Computed values

Calculations on strontium zincate (space group R-3m) (+1% biaxial strain in the (10-10) plane) with DFT-PBEsol yield an electron effective mass of 0.50 electron masses. Calculations on Li2CeNdO2Te2 (space group P4mm) with DFT-r2SCAN (remark: 4f levels left out) yield an energy above hull of 12 meV/atom, a density of 5.78 g/cm³, a net moment without the 4f moments of Nd of 0.00 μB per formula unit and a formation energy with spin-orbit coupling of -2.422 eV/atom. Calculations on V5Mo2 (space group C2/m) with DFT-r2SCAN yield a states at the Fermi level of 1.14 per eV per atom. Calculations on MnFeB (space group Pnma) with DFT-r2SCAN yield a magnetic moment of 1.5 μB per atom. Calculations on ordered Mg0.5Zn0.5Se0.5S0.5 (space group R3m) (at 600 K) with DFT-r2SCAN yield a median free path (heat carriers) of 38 nm, a median speed (heat carriers) of 2.5 km/s and a median lifetime (heat carriers) of 16 ps. With DFT-r2SCAN, we obtain for Nb3W2Tl (space group Cmcm) a formation energy of 0.1 eV per atom. With DFT-r2SCAN, we obtain for iridium(IV) fluoride (space group Fdd2) (at 2.5 GPa) a magnetic moment of 0.2 μB per atom. With DFT-r2SCAN, we obtain for K5ClF4 (space group R-3m) an energy above hull of 27 meV/atom, a cohesive energy of 3.67 eV/atom and a density of 2.44 g/cm³. With rVV10, we obtain for Ag8CuSn3 (space group P3m1) (at 0.5 GPa) (remark: doubtful) a density of states within about 0.4 eV of the Fermi level of 0.370 states/eV per atom. Calculations on Na2CdFeCl6 (space group P1) with r2SCAN+U yield a distance to the next valence band of its spin of 0.46 eV. Calculations on the trisilver phosphate(10-1) surface (space group C2/c) (top layer half a plane of Ag, then O, from the bulk band edges) with DFT-r2SCAN yield a surface electron affinity of 4.5 eV. Calculations on velikite (Cu2HgSnS4) with DFT-r2SCAN yield a shear modulus of 25 GPa and a Young's modulus of 66 GPa. With DFT-r2SCAN, we obtain for filled skutterudite ThRu4P12 (at 600 K) a lattice thermal conductivity of 5.5 W/(m K), an isotopically pure lattice thermal conductivity of 5.7 W/(m K), a lattice thermal conductivity in 100 nm grains of 4.6 W/(m K), a lattice thermal diffusivity of 2.2 mm²/s, an isochoric heat capacity of 2.56 MJ/(m³ K) and a heat capacity weighted anharmonic linewidth percent of frequency of 0.87. Calculations on a-Ga27.7Si10.2O62 with r2SCAN+rVV10 (remark: a learned potential made the glass) yield a density of 4.244 g/cm³, a Young's modulus of 92.011 GPa, a mean coordination of the cations of 4.422, a mean bond length of 1.830 Å and a formation energy of -2.258 eV/atom. Calculations on wolfram (space group Im-3m) (+2.25% uniaxial strain along [110], other dimensions held) with DFT-r2SCAN yield an electron-phonon coupling constant λ of 0.264 and an electrons' mean free path at 300 K of 18.18 nm. Measurements on unstrained W (Im-3m) find an electron–phonon coupling constant of 0.28 (by McMillan's formula). Calculations on C12H8F2OS (space group P-1) with r2SCAN+rVV10 yield an energy above hull of 290 meV/atom, a cohesive energy of 5.14 eV/atom and a density of 1.67 g/cm³. With r2SCAN+U, we obtain for BaFeSn2F8 (space group P-1) a site moments (Fe) of 3.42 μB. With DFT-r2SCAN, we obtain for baria (space group P-43m) a shear modulus of 11 GPa and a Young's modulus of 29 GPa. When BaO (Fm-3m) is measured, the shear modulus is 36.7 GPa. Calculations on I4/m Ta4N5(100) on F-43m SiC(100) with r2SCAN+rVV10 yield a shortest distance across of 1.41 Å and an interface dipole of -2.63 eV. With r2SCAN+rVV10, we obtain for CdAl4As4Se (space group R3m) a density of 4.21 g/cm³, an energy above competing phases of 9 meV/atom and a cohesive energy of 3.75 eV/atom. With DFT-r2SCAN, we obtain for the ScCoNiSn(331) surface (space group F-43m) a surface energy of 1.7 J/m². With r2SCAN+rVV10 with HSE06 band edges, we obtain for a Hg vacancy in Mg2HgTe3 (space group Cc) (remark: further charges may be stable) an emission width at 300 K (electron capture at charge -1) of 0.35 eV. With PET-OMat-S (machine-learned potential), we obtain for BaSrMg5Au5 (space group Pmmm) a volume of 24 Å³ per atom. With DFT (LDA), we obtain for a neutral Ge vacancy (site 11 of 12) in ordered Sn0.0625Ge0.75Si0.1875 (space group P3m1) (64-atom cell, from the pure elements) (remark: doubtful) a formation energy of 2.4 eV. With r2SCAN+rVV10, we obtain for Ta2PtSe7 (space group C2/m) an elastic constant (C44) of 46.5 GPa, an elastic constant (C55) of 22.3 GPa, an elastic constant (C66) of 11.6 GPa, an elastic constant (C15) of -0.5 GPa, an elastic constant (C25) of -2.9 GPa and an elastic constant (C35) of -20.4 GPa. With r2SCAN+rVV10, we obtain for PrNdCl3 (space group C2/m) (remark: 4f levels left out) an energy above hull of 0.0 meV/atom and a density of 4.51 g/cm³. With DFT-r2SCAN, we obtain for Tl2Rh2SnS6 (space group P-31m) a nearest neighbours (Rh–S) of 2.40 Å, a nearest neighbours (Sn–S) of 2.56 Å and a nearest neighbours (Tl–S) of 3.21 Å. With PBEsol+DMFT at 600 K with a fixed double counting, we obtain for Fe3N2S (space group Imm2) (double counting: fixed, bands: pbesol, kelvin: 600) a magnetic ions' share of the states at the poorer edge of the gap by DMFT, taken as 0 if there is no gap or a wide band sets it of 0.00 % and a mean lasting moment of the Fe atoms by DMFT of 1.64 μB. With r2SCAN+rVV10, we obtain for K2Ce2Se5 (space group Cmce) a formation energy of -1.8 eV per atom. Calculations on GaAs0.0625Sb0.9375/Al0.375Ga0.625Sb on Al0.375Ga0.625Sb(001) with HSE06 + spin-orbit coupling yield an electron barrier from the first layer into the second of 0.412 eV, a hole barrier from the first layer into the second of 0.184 eV, a calculated first layer's gap of 0.452 eV and a calculated second layer's gap of 1.048 eV. With HSEsol, we obtain for Ta (space group Im-3m) a bulk modulus of 215 GPa. When it is measured, the bulk modulus is 190 GPa (adiabatic). Calculations on UHSeBr (space group R3m) with r2SCAN+rVV10 yield an effective density of valence states at 300 K of 4.3e+20 per cm³, a distance to the next valence band of its spin of 0.00 eV and a distance to the valence top of the other spin of 1.09 eV.